Simulation summary

Compound & Space group & Functional & Remark & Result \\
\hline
intermetallic Mn$_2$Pd$_3$Ag$_4$Au$_2$ & C2/m & OFR2 & another spin order may be lower & net magnetisation per formula unit 8.68 μ_B \\
CuIn$_2$AsTe$_2$ & Imm2 & r²SCAN+rVV10 & - & magnetic moment 0.00 μB per formula unit \\
Sr$_2$AgAuCo$_2$Si$_4$ & C222 & r²SCAN+rVV10 & another spin order may be lower & total magnetic moment 3.10 μB/formula unit \\
Ta$_3$SiC & Cmcm & DFT (r2SCAN) & - & total spin moment 0.00 μB/formula unit \\
intermetallic Ni$_6$RhGa & C2/m & DFT (r2SCAN) & - & total magnetic moment 4.13 μB per formula unit \\
MgCd2Cu2O5 & Cm & HISS & not the ground state & net magnetisation per formula unit 2.0 μ_B \\
platinum gallium germanide Pt$_8$Ga$_3$Ge & Pm & DFT (r2SCAN) & - & total magnetic moment 0.00 μB/formula unit \\
intermetallic MnFe$_8$Rh$_3$ & Pmmm & DFT (r2SCAN) & - & total spin moment 29.36 μB per formula unit \\
copper cadmium gallium sulfide Cu$_3$CdGaS$_4$ & Fmm2 & DFT (r2SCAN) & - & net magnetic moment 0.00 μB/formula unit \\
rubidium thallium sulfide RbTlS & Pnma & r²SCAN+rVV10 & - & net magnetisation per formula unit 0.00 μ_B \\
barium aluminum oxide BaAl$_2$O$_4$ & P$\bar{3}$1m & r²SCANh & - & magnetic moment per formula unit 0.00 μB \\
Li6TiI8 & Fm-3m & DFT (r2SCAN) & the magnetic order is undecided & total magnetic moment per formula unit 0.00 μB \\
KAgPu2Cl8 & P2/m & r²SCAN+U & - & total spin moment 0.00 μB/formula unit \\
dysprosium palladium germanide Dy$_2$PdGe & P2$_1$/m & DFT (r2SCAN) & 4f moments left out & magnetic moment 0.00 μB/formula unit \\
magnesium zinc selenide MgZn$_2$Se$_3$ & Imm2 & r²SCAN+rVV10 & - & net magnetic moment 0.00 μB per formula unit \\
GeN & P3m1 & DFT (r2SCAN) & - & magnetic moment 0.00 μB per formula unit \\
intermetallic TaZnGa$_2$ & Cmmm & DFT-PBEsol & - & net magnetisation per formula unit 0.00 μ_B \\
intermetallic Fe$_8$Pt & I4/mmm & hybrid DFT (HSE06) & - & total spin moment 23.19 μB per formula unit \\
sodium silver mercury fluoride Na$_2$AgHgF$_7$ & Imma & hybrid DFT (HSE06) & - & magnetic moment per formula unit 0.00 μB \\
KMgP & P4/nmm & r²SCAN+rVV10 & - & magnetic moment 0.00 μB per formula unit \\
strontium manganese nitride Sr$_3$Mn$_2$N$_4$ & C2 & r²SCAN+rVV10 & - & total magnetic moment per formula unit 0.00 μB \\
lithium manganese oxide Li$_3$Mn$_3$O$_8$ & C2/c & DFT (r2SCAN) & - & magnetic moment 8.00 μB per formula unit \\
intermetallic MoMnNi$_6$ & P$\bar{6}$m2 & hybrid DFT (HSE06) & doubtful: the cell isn't fully relaxed; another spin order may be lower & total magnetic moment 7.52 μB per formula unit \\
lanthanum titanium bismuth oxide LaTi$_2$BiO$_6$ & I4mm & DFT (r2SCAN) & doubtful: two programs disagree under PBEsol; another spin order may be lower & total spin moment per formula unit 1.36 μB \\